DFT results

Mg2CdFeSb8O24 (Pmmm) by r²SCAN+U → volume of the conventional unit cell 416.2 Å³, number of formula units Z 1
VW4Si3 (I4/mcm) by MACE-MPA-0 (machine-learned potential) → volume of the conventional unit cell 449.0 Å³, number of atoms in the cell 32
Ba2LuNbO6 (Fm-3m) by MACE-MPA-0 (machine-learned potential) → volume of the conventional unit cell 604.1 Å³, number of atoms in the cell 40
NiPdF4 (P2_1) by r²SCAN+U → volume of the conventional unit cell 581.3 Å³, number of formula units Z 8, volume per atom 12.11 Å³
LiInAs (P-3m1) by GGA-PBEsol → volume of the conventional unit cell (Z = 2) 135.3 Å³
HfZr2O6 (P-3m1) by LDA → volume of the conventional unit cell 94.73 Å³, number of formula units Z 1
Nb2Zr2Se7Te (Pm) by rev-vdW-DF2 → volume of the conventional unit cell 284.6 Å³, number of atoms in the cell 12, volume per atom 23.71 Å³
AcAu2 (P6/mmm) by GGA-PBE → volume of the conventional unit cell (3 atoms) 80.19 Å³